DFT results

Pd3Co2CuIn6 in R-3 | DFT-PBEsol | unit-cell volume (hexagonal axes): 668.2 Å³ | number of atoms in the cell: 36
BaS3 in P21212 | r²SCAN+rVV10 | unit-cell volume: 424.3 Å³ | number of atoms in the cell: 16
rhombohedral AlF3 | PET-OMat-S (machine-learned potential) | unit-cell volume (hexagonal axes, Z = 6): 278.0 Å³
Pd3Sb2 in Ibam | DFT-r2SCAN | unit-cell volume: 382.9 Å³ | number of formula units Z: 4
BiFeO3 in P4mm | rev-vdW-DF2 | unit-cell volume: 65.53 Å³ | number of atoms in the cell: 5
Pb4InTe5 in I4/mmm | DFT-r2SCAN | unit-cell volume: 681.6 Å³ | number of atoms in the cell: 20
Cd2SnS4 in Imma | r²SCAN+rVV10 | unit-cell volume: 644.6 Å³ | number of formula units Z: 4
Rb2BeSiSe4 in Fddd | r²SCAN+rVV10 | unit-cell volume (Z = 8): 1847 Å³ | volume per atom: 28.86 Å³
PdAuAgIn2 in P3m1 | DFT-r2SCAN | unit-cell volume (5 atoms): 99.96 Å³ | volume per atom: 19.99 Å³
moncheite (PtTe2) | MS2 | unit-cell volume: 71.86 Å³ | number of atoms in the cell: 3 | volume per atom: 23.95 Å³
alpha-cristobalite GaPO4 | r²SCAN+rVV10 | unit-cell volume (Z = 4): 317.5 Å³
RbK3Zn4Cl12 in R32 | r²SCAN+rVV10 | unit-cell volume (hexagonal axes, 60 atoms): 2071 Å³